Calculated properties

We ran r2SCAN+rVV10 on the cubic HfB12(111)/hexagonal K3Bi(0001) interface and found that its shortest nearest-neighbor distance across the interface is 2.82 Å.
We ran r2SCAN on ScMnGe2 (space group Immm, no. 71) and found that its volume per atom is 17 Å³/atom.
When PbGe2Te3 (space group Cm, no. 8) is calculated with PET-OMat-S (machine-learned potential), the compression modulus is 29 GPa.
When ScPt5Si (space group P4/mmm) is calculated with r2SCAN, the G-modulus is 92.2 GPa, the Young's modulus E is 243 GPa, the Poisson ratio is 0.32, the crystallographic density D_x is 15.9 g/cc, the bulk modulus −V(∂P/∂V) is 222 GPa and the universal anisotropy is 0.35.
When Y3MgAgAu2Cd2 (space group Amm2) is calculated with r2SCAN, the ΔH_f is -0.6 eV atom⁻¹.
We ran r2SCAN+U on AlCr2VO6 (space group R3) (at 300 K) and found that its 50% quantile of the κ_L-weighted phonon frequency distribution for a 100 nm grain size is 153 1/cm and its 90% quantile of the κ_L-weighted phonon frequency distribution for a 100 nm grain size is 294 1/cm.
We ran r2SCAN+rVV10 on SrYAuTe3 (space group P21/m) and found that its E_above_hull is 13 meV/atom, its E_coh per atom is 4.32 eV atom⁻¹, its crystallographic density D_x is 6.79 g/cc and its SOC-corrected formation energy is -1.373 eV atom⁻¹.
We ran r2SCAN on Ti2Rh2Zn3 (space group C2/m) and found that its average interband dielectric loss factor ε″ over the 800–2500 nm band is 33.
When La2Ni3PdP4 (space group P-4m2, no. 115) is calculated with r2SCAN, the absorption cross section per unit volume of a small sphere in water from 400 to 700 nm is 16 μm²/μm³ and the absorption cross section per unit volume of a small sphere in water from 700 to 1350 nm is 7.1 μm²/μm³.
We ran MACE-MPA-0 (machine-learned potential) on La2PtCu (space group Amm2, no. 38) (-1.2% isotropic strain within the (100) plane) and found that its ΔE vs. the undeformed cell is 1.109 meV/atom and its mean in-plane normal stress in the tension-positive convention is -0.587 GPa.
We ran r2SCAN on Pd12Sn3Sb (space group P4/mmm, no. 123) and found that its plasma energy is 2.60 eV, its rms Fermi velocity ⟨v_F²⟩^(1/2) is 4.49 ×10⁵ m/s, its ρ_0λ product is 34.3 ×10⁻¹⁶ Ω m², its lowest plasma frequency ω_p is 2.13 eV, its maximum plasma frequency is 2.80 eV and its resistivity–mean free path product along the best axis is 29.1 ×10⁻¹⁶ Ω m².
When Ti8FeCo2 (space group C2/m) is calculated with r2SCAN, the volume per atom is 15 Å³/atom.
When LiZr2(AsO4)3 (space group R-3c, no. 167) is calculated with r2SCAN (remark: has imaginary modes), the optical dielectric constant is 3.08, the refraction index is 1.75, the refractive index anisotropy (Δn) is 0.036, the sub-bandgap reflectance is 0.075, the high-frequency polarizability α_∞ is 26.5 Å³ per formula unit and the maximum polar LO phonon wavenumber is 1035 1/cm.
When Ba2PN3 (space group P-1, no. 2) (at 600 kelvin) is calculated with r2SCAN, the frequency ω at which the normalized cumulative κ_L reaches 50% is 48 1/cm and the frequency ω at which the normalized cumulative κ_L reaches 90% is 620 1/cm.
When half-Heusler ErPdBi is calculated with revTPSS, the ΔH_f is -0.9 eV atom⁻¹.
When Ag3MnCl2F6 (space group C2/m) is calculated with r2SCAN+U, the average Bader charge of Ag is 0.86 e, the average Bader charge of Mn is 2.26 e, the average Bader charge of Cl is -0.44 e and the average Bader charge of F is -0.66 e.
We ran r2SCAN + SOC on free carriers (electrons) in BaGa2H2 (space group P-3m1, no. 164) (remark: The undoped crystal's own electrons and holes change the coefficient by 10 μV/K or more up to 10²⁰ per cm³ at 300 K, up to 10²⁰ at 600 K and up to 10²⁰ at 900 K, and the second set's often at heavier doping and lower temperature too. Those values hang on the overlap, and on giving electrons and holes the same relaxation time. r2SCAN can close a real gap. HSE06 gives these bands no gap) and found that its thermoelectric power (TEP) at 300 K with doping of 1e+18 per cubic centimetre is -16 μV/K, its thermoelectric power (TEP) at 300 K with doping of 1e+19 per cubic centimetre is -17 μV/K, its thermoelectric power (TEP) at 300 K with doping of 1e+20 per cubic centimetre is -22 μV/K and its thermoelectric power (TEP) at 300 K with doping of 1e+21 per cubic centimetre is -24 μV/K.
When Mn4ZnAlC2 (space group P-6m2, no. 187) is calculated with r2SCAN, the lightness (L*) is 76, the CIELAB a* is -1, the CIELAB b* (+ yellow, − blue) is 4 and the CIELAB chroma C* is 4.
When MgCdMnCl6 (space group P42nm, no. 102) is calculated with r2SCAN+U, the average Bader volume of Mg is 5.6 Å3, the average Bader volume of Cd is 15.9 Å3, the average Bader volume of Mn is 11.5 Å3 and the average Bader volume of Cl is 29.6 Å3.
When a Be vacancy defect (Vac(Be)) in Cu2BeSnS4 (space group I-42m, no. 121) is calculated with r2SCAN with HSE06 band edges (remark: further charges may be stable), the (-/2-) level relative to the valence band maximum is 1.01 eV and the (-/2-) level's depth below the conduction band minimum is 0.14 eV.
We ran r2SCAN+rVV10 on Pm-3m SrTiO3(100) on I4/mmm Sr2TiO4(001), fit 2 and found that its work of separation (WoS) is 1.20 J m-2, its shortest nearest-neighbor distance across the interface is 1.84 Å and its interface dipole potential step ΔV is 2.56 eV.
When Y2Pt5Ga4 (space group Fmmm, no. 69) is calculated with r2SCAN, the average Bader charge of Y is 1.86 e, the average Bader charge of Pt is -1.11 e and the average Bader charge of Ga is 0.45 e.
We ran PET-OMat-S+D3(BJ) (machine-learned potential) on an isolated sheet of SiS2 (bilayer, 180° twist, S on top of S) and found that its interlayer binding energy of the bilayer is 0.210 J m-2.
We ran r2SCAN on a NaY2S3(0001) slab (space group P63/mmc, no. 194) and found that its surface formation energy is 0.6 J m-2.